Calculated properties

GST124 in R3m, no. 160, holes; HSE06+SOC; (PF/τ)_max (300 K): 5.2 ×10¹⁰ W/(m K² s); (PF/τ)_max (600 K): 13 ×10¹⁰ W/(m K² s); (PF/τ)_max (900 K): 23 ×10¹⁰ W/(m K² s)
NaSrAs in P-62m, no. 189, conduction-band electrons; r²SCAN+SOC; maximum PF/τ at 300 K with a Seebeck coefficient of at least 100 μV/K in magnitude: 1.5 ×10¹⁰ W/(m K² s); maximum PF/τ at 600 K with a Seebeck coefficient of at least 100 μV/K in magnitude: 7.9 ×10¹⁰ W/(m K² s); maximum PF/τ at 900 K with a Seebeck coefficient of at least 100 μV/K in magnitude: 23 ×10¹⁰ W/(m K² s)